Calculated properties

## Ca₆Co(CN₂)₂N₃ (P2₁2₁2), at 600 K
r2SCAN meta-GGA results
median phonon group velocity (heat-carrying modes, minimum-κ direction): 2.1 km/s

## YbBi₂O₄Cl (P4/mmm), at 300 K
r2SCAN meta-GGA results
median phonon group velocity (heat-carrying modes, minimum-κ direction): 1.3 km/s
median relaxation time of heat-carrying phonons along the lowest-κ direction: 32 ps

## ZnSnSbAs (R3m), at 600 K
r2SCAN+rVV10 results
median speed of the phonons responsible for heat conduction along the easiest heat-flow direction: 1.5 km/s
median phonon scattering time for heat-carrying modes in the direction of best heat conduction: 30 ps

## AgGa(SeO₄)₂ (C2/m), at 300 K
r2SCAN meta-GGA results
median group velocity of heat-carrying phonons: 2.0 km/s
τ_median of heat-conducting phonons: 0.86 ps

## LaPaN2Te (I4mm), at 600 K
r2SCAN meta-GGA results
median phonon group velocity (heat-carrying modes, minimum-κ direction): 1.8 km/s
median relaxation time of heat-carrying phonons along the lowest-κ direction: 9.1 ps

## Cr3C2 (Pnma), at 600 K
r2SCAN meta-GGA results
median phonon group velocity (heat-carrying modes, minimum-κ direction): 3.8 km/s
median relaxation time of heat-carrying phonons along the lowest-κ direction: 4.2 ps

## aluminum chromium sulfide AlCrS₃ (Cmc2₁), at 300 K
r2SCAN+rVV10 results
median speed of the phonons responsible for heat conduction along the easiest heat-flow direction: 2.8 km/s
median phonon scattering time for heat-carrying modes in the direction of best heat conduction: 24 ps

## PrCd3P3 (P63/mmc), at 300 K
r2SCAN meta-GGA results
median phonon group velocity (heat-carrying modes, minimum-κ direction): 1.4 km/s
median relaxation time of heat-carrying phonons along the lowest-κ direction: 5.1 ps

## Tb₂OSeF₂ (P6₃/m), at 300 K
r2SCAN meta-GGA results
median phonon group velocity (heat-carrying modes, minimum-κ direction): 1.9 km/s
median relaxation time of heat-carrying phonons along the lowest-κ direction: 26 ps

## Eu(SeO₃)Cl (Pnma), at 300 K
r2SCAN meta-GGA results
median phonon group velocity (heat-carrying modes, minimum-κ direction): 1.6 km/s
median relaxation time of heat-carrying phonons along the lowest-κ direction: 5.4 ps

## zinc molybdenum oxide ZnMoO₄ (P1̄), at 300 K
r2SCAN meta-GGA results
median group velocity of heat-carrying phonons: 2.2 km/s

## AgIn2PSe2 (I-4m2), at 300 K
r2SCAN+rVV10 results
median speed of the phonons responsible for heat conduction along the easiest heat-flow direction: 1.2 km/s
median phonon scattering time for heat-carrying modes in the direction of best heat conduction: 5.7 ps